[r2SCAN] Sc11Zn4In9 [Cmmm]: cell volume V = 1008 Å³, number of formula units Z = 2
[PBE] Lu2PN [P4/mmm]: cell volume V (4 atoms) = 70.08 Å³, volume per atom = 17.52 Å³
[PBE] KLaSn2O6 [P4/mmm]: cell volume V = 138.8 Å³, number of atoms in the cell = 10, volume per atom = 13.88 Å³
[PBE+U] Na4TiCrO6 [C2/c]: cell volume V (Z = 4) = 538.6 Å³
[PBEsol] CdSb2 [Pa-3]: cell volume V (12 atoms) = 335.7 Å³, volume per atom = 27.97 Å³
[HSEsol] BaPdAgSnGe [Imm2]: cell volume V = 231.0 Å³, number of formula units Z = 2
[PBEsol] K3Lu3Se2S4 [C2/m]: cell volume V (24 atoms) = 607.7 Å³, volume per atom = 25.32 Å³
[MACE-MPA-0 (machine-learned potential)] Sr2RuSnO6 [P4/mmm]: cell volume V (10 atoms) = 132.9 Å³
[rev-vdW-DF2] TiNbGa2 [Pmmm]: cell volume V = 64.04 Å³, number of atoms in the cell = 4
[HSE06] Y2Ni4SnSi3 [Amm2]: cell volume V = 317.9 Å³, number of formula units Z = 2, volume per atom = 15.89 Å³
[PET-OMAD-S (machine-learned potential)] PtPd2NiGe4 [Pm]: cell volume V (Z = 1) = 122.0 Å³
[PET-OMat-S (machine-learned potential)] Mo2GaC MAX phase: cell volume V = 107.6 Å³, number of atoms in the cell = 8, volume per atom = 13.45 Å³
[r2SCAN] bismuth zinc titanate [R3]: cell volume V (hexagonal axes, Z = 3) = 383.1 Å³
[PBEsol] Sn3Si5C4Ge4 [Cm]: cell volume V = 552.9 Å³, number of formula units Z = 2
[GFN1-xTB (tight binding)] copper [Fm-3m]: cell volume V (4 atoms) = 55.92 Å³
[r2SCAN] Cu2HgSnTe2Se2 [C2]: cell volume V (Z = 2) = 437.6 Å³
[MACE-MPA-0 (machine-learned potential)] MoO3 [P4/ncc]: cell volume V = 233.9 Å³, number of formula units Z = 4, volume per atom = 14.62 Å³
[r²SCAN+U] BeAl2VO6 [Pna2_1]: cell volume V = 347.2 Å³, number of formula units Z = 4
[WC] Na2PdC2 [P-3m1]: cell volume V (Z = 1) = 90.62 Å³, volume per atom = 18.12 Å³
[PET-MAD-S 1.6 (machine-learned potential)] Zn4SSe3 [Pm]: cell volume V = 175.7 Å³, number of atoms in the cell = 8
[optPBE-vdW] Ta3MoN2 [P3m1]: cell volume V (6 atoms) = 80.35 Å³
[r2SCAN] BeHgZn3S3Te2 [Cm]: cell volume V (Z = 2) = 456.8 Å³
[r2SCAN] Cs2RbCoH6 [Fm-3m]: cell volume V (40 atoms) = 673.6 Å³
[BEEF-vdW] BaMg2LaFe [P4/mmm]: cell volume V = 144.6 Å³, number of atoms in the cell = 5, volume per atom = 28.92 Å³
[AM05] Nb2Pt3 [Immm]: cell volume V (10 atoms) = 157.4 Å³, volume per atom = 15.74 Å³
[r2SCAN] CaVF5 [Immm] (remark: not the ground state): cell volume V (14 atoms) = 208.9 Å³
[r2SCAN] CuGaF6 [R-3]: cell volume V (hexagonal axes, Z = 3) = 266.6 Å³
[r2SCAN] Na3Ir4Ge4 [I-43m]: cell volume V = 426.4 Å³, number of formula units Z = 2, volume per atom = 19.38 Å³
[EAM (force field)] FeCoPt2Ni2 [P-6m2]: cell volume V (Z = 1) = 70.68 Å³
[PBEsol+D3(BJ)] GaAlAs2 [Cm]: cell volume V = 357.8 Å³, number of formula units Z = 4, volume per atom = 22.36 Å³
[r²SCAN+D3(BJ)] Sc2TiN3 [Cmmm]: cell volume V = 252.5 Å³, number of formula units Z = 4
[r2SCAN] YScZr3Te [Cmcm]: cell volume V = 587.8 Å³, number of formula units Z = 4, volume per atom = 24.49 Å³